With optB88-vdW, we obtain for NiFe2ZnN (nickel iron zinc nitride) (space group P4/mmm) a cell volume V of 54.15 Å³ and a number of atoms in the cell of 5.